Computed values

Ba$_{2}$IrPdAl$_{4}$ (Amm2) by DFT-r2SCAN -> rigidity modulus 29.3 GPa, Young modulus 75.4 GPa, Poisson's ratio ν 0.29, volumetric mass density 5.80 g cm⁻³, incompressibility K 56.3 GPa, A^U 1.5
KFeTeO$_{6}$ (P312) by r2SCAN+U -> rigidity modulus 29.7 GPa, Young modulus 76.0 GPa, Poisson's ratio ν 0.28, volumetric mass density 3.99 g cm⁻³, incompressibility K 44.6 GPa, A^U 2.9
Ba$_{8}$Hf$_{3}$Ta$_{4}$O$_{24}$ (Cmmm) by DFT-r2SCAN -> rigidity modulus 86 GPa, Young modulus 216 GPa
elpasolite Rb$_{2}$NaCrF$_{6}$ by r2SCAN+U -> rigidity modulus 29 GPa, Young modulus 73 GPa
Rh3Cu (I4/mmm) by DFT-r2SCAN -> rigidity modulus 112 GPa, Young modulus 291 GPa, Poisson's ratio ν 0.31, volumetric mass density 11.7 g cm⁻³, incompressibility K 249 GPa, A^U 0.50
C$_{10}$H$_{10}$K$_{2}$O$_{8}$S$_{2}$ (P2$_{1}$/c) by r2SCAN+rVV10 -> rigidity modulus 6.6 GPa, Young modulus 17.9 GPa, Poisson's ratio ν 0.36, volumetric mass density 1.89 g cm⁻³, incompressibility K 17.8 GPa, A^U 3.5
KSn2(PO4)3 (R-3c) by DFT-r2SCAN -> rigidity modulus 50.3 GPa, Young modulus 134 GPa, Poisson's ratio ν 0.33, volumetric mass density 3.73 g cm⁻³, incompressibility K 131 GPa, A^U 0.63 [measured: KSn2(PO4)3 (NASICON type, R-3): density 3.9443 g/cm³ (single crystal, 298 K, X-ray density, single-crystal X-ray diffraction)]
CrTiO$_{4}$ (I4$_{1}$md) by r2SCAN+U -> rigidity modulus 115 GPa, Young modulus 297 GPa
CuBeGaTe3 (Cm) by DFT-r2SCAN -> rigidity modulus 32 GPa, Young modulus 80 GPa
kotoite-type Mn$_{3}$(BO$_{3}$)$_{2}$ by r2SCAN+U -> rigidity modulus 53.6 GPa, Young modulus 142 GPa, Poisson's ratio ν 0.32, volumetric mass density 4.07 g cm⁻³, incompressibility K 132 GPa, A^U 0.33 [measured: density 4.09 g/cm³ (jimboite, calculated from X-ray cell)]
Y12Co6Si (Im-3) by DFT-r2SCAN -> rigidity modulus 33.8 GPa, Young modulus 84.7 GPa, Poisson's ratio ν 0.25, volumetric mass density 5.36 g cm⁻³, incompressibility K 56.8 GPa, A^U 0.00
CaIr$_{4}$Zn$_{8}$ (I4/mmm) by DFT-r2SCAN -> rigidity modulus 61.9 GPa, Young modulus 161 GPa, Poisson's ratio ν 0.30, volumetric mass density 10.9 g cm⁻³, incompressibility K 132 GPa, A^U 1.4
W2Co3P (P63/mmc) by DFT-r2SCAN -> rigidity modulus 182 GPa, Young modulus 459 GPa, Poisson's ratio ν 0.26, volumetric mass density 13.7 g cm⁻³, incompressibility K 321 GPa, A^U 0.19
LaAu(CO3)2 (C2/c) by DFT-r2SCAN -> rigidity modulus 20.3 GPa, Young modulus 55.7 GPa, Poisson's ratio ν 0.37, volumetric mass density 5.24 g cm⁻³, incompressibility K 66.5 GPa, A^U 21
NpZr$_{2}$C$_{2}$N (P4/nmm) by DFT-PBEsol -> rigidity modulus 130 GPa, Young modulus 324 GPa
cotunnite-type PbBr$_{2}$ (Pnma) by r2SCAN+rVV10 -> rigidity modulus 9.8 GPa, Young modulus 26.3 GPa, Poisson's ratio ν 0.34, volumetric mass density 6.73 g cm⁻³, incompressibility K 26.5 GPa, A^U 2.7 [measured: density 6.676 g/cm³ (273 K)]